Computed values

| Formula | Space group | System | Method | Sommerfeld constant [mJ/(mol K²)] | measured |
|---|---|---|---|---|---|
| YRh2As2(1 0 0) surface | No. 129 | 4.2 Å slab | PBEsol+DMFT | 9.420 | - |
| Nb2CrB2 | No. 127 | - | PBEsol+DMFT | 4.165 | - |
| TiPtHg | No. 129 | shear strain of +3.6% between the [100] and [001] directions | PBEsol+DMFT | 7.326 | - |
| HfTi4MoSi4 | No. 83 | -2.4% [110] uniaxial strain | PBEsol+DMFT | 13.04 | - |
| CMo2 | No. 164 | +0.75% (10-10) biaxial strain | PBEsol+DMFT | 3.663 | unstrained CMo2 (α-CMo2, orthorhombic, carbon ordered, Pbcn): Sommerfeld coefficient 6.81 mJ/(mol K²) |
| Cr3Sn | No. 223 | - | PBEsol+DMFT | 13.100 | - |
| Pt2CoNiGa2 | No. 2 | - | PBEsol+DMFT | 34.464 | - |
| ReB2-type ruthenium diboride(10-10) surface (RuB2) | - | 10.0 Å slab | PBEsol+DMFT | 2.268 | - |